- AZTS [I-42m], at 4.5 GPa: DFT-HSE06 lattice constant a 5.372 Å, lattice constant c 12.03 Å, density 5.050 g/cm³, mean distance to the nearest neighbour 2.372 Å, shortest distance from Sn to its first shell of neighbours 2.383 Å, longest distance from Sn to its first shell of neighbours 2.383 Å; vs measured: Ag2ZnSnS4 (pirquitasite, I-4) at ambient pressure: density 4.822 g/cm³ (X-ray density, natural mineral); Ag2ZnSnS4 (pirquitasite, stannite type, I-42m) at ambient pressure: a = 5.786, c = 10.829 Å
- Y₂GeNbN₅ [Cmc2₁]: DFT-r2SCAN distance to the next valence band 0.08 eV
- BeSnP2 [I-42d], temperature: 300, grain: 20: Boltzmann equation in PET-MAD, on a structure that the potential relaxed and DFT didn't share of the lattice thermal conductivity that is tunnelling between modes at 300 K by the Boltzmann equation in a learned potential 0.32 %, share of the heat-carrying phonons' scattering that is by four-phonon collisions at 300 K by the Boltzmann equation in a learned potential 7.4 %, free path beyond which half of the heat is carried at 300 K by the Boltzmann equation in a learned potential 402.9 nm, lattice thermal conductivity along a at 300 K by the Boltzmann equation in a learned potential 34.04 W/(m K), lattice thermal conductivity along b at 300 K by the Boltzmann equation in a learned potential 34.04 W/(m K), lattice thermal conductivity along c at 300 K by the Boltzmann equation in a learned potential 30.96 W/(m K)
- CsErCdTe₃ [Cmcm], Te vacancy, site 8f at 0 0.38 0.54, in the growth that favours it most: r2SCAN+rVV10 with HSE06 band edges (remark: further charges may be stable) formation energy with Fermi level at valence band top (charge +2) 0.37 eV, formation energy with Fermi level at valence band top (charge +1) 0.88 eV, formation energy with Fermi level at valence band top (charge 0) 1.42 eV
- C₂H₈FN₄O₄P [Cc]: HSE06+BSE binding energy of the lowest direct exciton 3.004 eV, energy of the lowest bright exciton 4.808 eV, refractive index at 589 nm with excitons 1.696
- antiperovskite Ti₃InN: DFT-r2SCAN field gradient Vzz (Ti) -9.38 ×10²¹ V/m², field gradient's asymmetry (Ti) 0.00, quadrupole coupling size (Ti) 56.0 MHz, highest NQR line (Ti) 12.0 MHz, field gradient Vzz (In) -0.25 ×10²¹ V/m², field gradient's asymmetry (In) 0.00
- TlAgGeTe₃ [Cmcm], no spin: DFT-r2SCAN energy of formation -0.08 eV/atom
- Sr2CuH6 [P-3m1]: SevenNet-0 (machine-learned potential) (remark: without LO-TO splitting) top optical phonon 1362 cm-1
- (100) BaSn₂S₄ surface [Pnma], outermost layer S, subsurface 2 Sn, from the bulk band edges: r2SCAN+rVV10 surface ionization energy 5.49 eV
- dilithium peroxide [P4₂/mnm]: DFT-r2SCAN energy above hull 46 meV/atom, cohesive energy 3.69 eV/atom, density 1.98 g/cm³; vs measured: Li2O2 (P63/mmc): density 2.26 g/cm³
- LuAuO2 [P63/mmc]: N12 theoretical band gap 2.55 eV
- α-aluminum(III) oxide [R-3c], Ca–Y defect pair (Ca_{Al}–Y_{Al}): DFT-HSE06 (remark: shallow levels aren't counted) highest stable charge 2 e, lowest stable charge -1 e
- Cmcm La3TaO7(110) on C2/c YNbO4(22-1): r2SCAN+rVV10 with HSE06 band edges valence offset (film less substrate) 1.31 eV, conduction offset (film less substrate) 1.05 eV
- Y₅ScZn₄ [Pmmm]: DFT-r2SCAN shear modulus 36.6 GPa, Young's modulus 91.1 GPa, Poisson ratio 0.24, density 5.18 g/cm³, hydrostatic bulk modulus 59.4 GPa, universal anisotropy index 0.55
- C₁₅H₁₆N₂O₆ [P2₁]: r2SCAN+rVV10 mean Bader basin volume (C) 8.5 Å³, mean Bader basin volume (H) 5.9 Å³, mean Bader basin volume (O) 16.2 Å³, mean Bader basin volume (N) 10.2 Å³
- Fr2LiCrF6 [P-3m1]: r2SCAN+U volume 17.9 Å³/atom
- antimony trichloride difluoride [I-4]: r2SCAN+rVV10 bulk over shear modulus 2.14, longitudinal sound speed 2.41 km/s, transverse sound speed 1.29 km/s, mean sound speed 1.44 km/s, Debye temperature 149 K, minimum lattice thermal conductivity 0.34 W/(m K)
- CdAlBiTe [R3m]: DFT-HSE06 energy of formation -0.31 eV/atom
- VMo [Pm-3m]: DFT-PBEsol elastic constant C44 53.95 GPa, Drude plasma energy (mean over directions) 8.017 eV, resistivity times mean free path, ρλ (mean over directions) 5.980 10⁻¹⁶ Ω m², Poisson's ratio (Hill average) 0.358, longitudinal speed of sound in a polycrystal 6.299 km/s, transverse speed of sound in a polycrystal 2.964 km/s
- Pd₅GaP [P4/mmm], conduction-band electrons: r2SCAN + spin-orbit coupling (remark: The undoped crystal's own electrons and holes change the coefficient by 10 μV/K or more up to 10²¹ per cm³ at 300 K, up to 10²¹ at 600 K and up to 10²¹ at 900 K, and the second set's often at heavier doping and lower temperature too. Those values hang on the overlap, and on giving electrons and holes the same relaxation time. r2SCAN can close a real gap) Seebeck coefficient at 600 K (doping 1e+18 per cm³) -4 μV/K, Seebeck coefficient at 600 K (doping 1e+19 per cm³) -4 μV/K, Seebeck coefficient at 600 K (doping 1e+20 per cm³) -5 μV/K, Seebeck coefficient at 600 K (doping 1e+21 per cm³) -8 μV/K
- SnSiSe3 [P21/c], Al on Si's site, in the growth that favours it most: r2SCAN+rVV10 with HSE06 band edges (remark: further charges may be stable) formation energy with Fermi level at valence band top (charge +1) 1.01 eV, formation energy with Fermi level at valence band top (charge 0) 0.59 eV, formation energy with Fermi level at valence band top (charge -1) 0.84 eV
- Rb₃HgGe₂Br₉ [P-3m1]: r2SCAN+rVV10 energy above hull 35 meV/atom, cohesive energy 2.79 eV/atom, density 4.46 g/cm³, formation energy with spin-orbit coupling -1.140 eV/atom
- MgPdCuAl [F-43m]: DFT-r2SCAN energy of formation -0.52 eV/atom
- sidorenkite (sodium manganese carbonophosphate): r2SCAN + spin-orbit coupling magnetic anisotropy constant 0.013 MJ/m³, magnetic anisotropy energy 0.013 meV per magnetic atom